Computed values

r2SCANh run on antifluorite magnesium silicide finished: Debye temperature = 604 K [lab value: Debye temperature = 450 K (300 K)]